At the r²SCAN+rVV10 level, HoGdH₂I₄ (space group P6̄m2) shows a M_tot (excl. Ho 4f) of 0.00 μB per formula unit.